First-principles data

ScTi2N3 [P-3m1], double counting: fixed, bands: r2scan, kelvin: 600 by r²SCAN+DMFT at 600 K with a fixed double counting, paramagnetic => paramagnetic DMFT band gap 0.0 eV, m*/m_band (DMFT) 1.16, linear specific-heat coefficient γ (DMFT, per f.u.) 5.5 mJ/(mol K²), largest screened local moment along one axis from paramagnetic DMFT 0.07 μ_B, largest equal-time local moment along one axis in DMFT 1.42 μ_B